Q: What does EAM (force field) give for AgPd₄ [R-3m, No. 166]?
A: The unit cell volume (hexagonal axes) is 226.9 Å³, the number of formula units Z is 3 and the volume per atom is 15.13 Å³.

Task: estimate the r2SCAN meta-GGA result for NiAs-type CrTe.
Answer: unit cell volume (Z = 2) 95.00 Å³ and volume per atom 23.75 Å³

Q: What does DFT (PBE) give for HfGe₂TiO₈ [C222, No. 21]?
A: The unit-cell volume is 287.9 Å³ and the number of formula units Z is 2.

Task: estimate the r2SCAN meta-GGA result for Ag₄HF₃ [Pm-3m, No. 221].
Answer: unit cell volume (8 atoms) 113.5 Å³

Q: What does SevenNet-l3i5 (machine-learned potential) give for Nb₅C₂N₃ [R-3m, No. 166]?
A: The unit-cell volume (hexagonal axes, Z = 3) is 336.7 Å³.

Task: estimate the r2SCAN+rVV10 result for LiRbSbCl₆ [P312, No. 149].
Answer: cell volume V 268.3 Å³, number of formula units Z 1 and volume per atom 29.81 Å³

Task: estimate the r2SCAN meta-GGA result for AuRb₂F₆ [C2/m, No. 12].
Answer: cell volume 301.0 Å³, number of formula units Z 2 and volume per atom 16.72 Å³

Task: estimate the PET-OMat-S (machine-learned potential) result for In₂Ni₉Nb [P4/mmm, No. 123].
Answer: cell volume (Z = 1) 153.1 Å³

Task: estimate the SevenNet-l3i5 (machine-learned potential) result for GaIn₃O₆ [R3, No. 146].
Answer: conventional cell volume (hexagonal axes) 372.0 Å³, number of formula units Z 3 and volume per atom 12.40 Å³

Task: estimate the HSE06 hybrid DFT result for Zr2InC [R3m].
Answer: volume of the unit cell (hexagonal axes, 12 atoms) 218.9 Å³

Task: estimate the optB88-vdW result for rhombohedral CsGeI₃.
Answer: volume of the conventional unit cell (hexagonal axes) 645.3 Å³, number of atoms in the cell 15 and volume per atom 43.02 Å³

Task: estimate the DFT (PBEsol) result for Ni₂HfMg [Fm-3m, No. 225].
Answer: conventional cell volume (16 atoms) 231.4 Å³

Q: What does r2SCAN meta-GGA give for Au₅Pd₇ [C2/m, No. 12]?
A: The unit cell volume (Z = 2) is 383.3 Å³.

Task: estimate the r2SCAN+rVV10 result for AlHgTe₂ [I4/mcm, No. 140].
Answer: cell volume 475.7 Å³ and number of formula units Z 4

Q: What does HISS give for CuTaTi [P4/nmm, No. 129]?
A: The conventional cell volume is 93.36 Å³ and the number of formula units Z is 2.

Q: What does HSE06 hybrid DFT give for Mn2Al [I4/mcm] (remark: not the ground state; doubtful)?
A: The unit cell volume is 148.0 Å³ and the number of formula units Z is 4.

Task: estimate the r2SCAN+rVV10 result for InBaSe₂Cl [Pmc2₁, No. 26].
Answer: volume of the unit cell 298.9 Å³ and number of formula units Z 2

Task: estimate the r2SCAN meta-GGA result for Sm₁₀S₁₉ [P4₂/n, No. 86].
Answer: volume of the unit cell (Z = 2) 1252 Å³

Q: What does r2SCAN meta-GGA give for Li₂RbCsTe₂ [P4mm, No. 99]?
A: The cell volume is 205.7 Å³, the number of formula units Z is 1 and the volume per atom is 34.28 Å³.

Q: What does r2SCAN+rVV10 give for Na2AgAs [Cmme]?
A: The volume of the conventional unit cell (Z = 4) is 366.2 Å³ and the volume per atom is 22.89 Å³.

Task: estimate the r2SCAN+rVV10 result for Ca4CdZnS4 [I4/mmm].
Answer: unit cell volume (20 atoms) 472.8 Å³ and volume per atom 23.64 Å³

Task: estimate the r2SCAN meta-GGA result for Zn2GeO3 [P21/c].
Answer: volume of the conventional unit cell (Z = 4) 327.1 Å³ and volume per atom 13.63 Å³

Task: estimate the r2SCAN meta-GGA result for Sc3Zn7Ga4 [C2/m].
Answer: cell volume V (Z = 2) 455.0 Å³

Q: What does PET-MAD-S 1.6 (machine-learned potential) give for Al₄Sb₃As [P3m1, No. 156]?
A: The unit cell volume is 222.9 Å³ and the number of atoms in the cell is 8.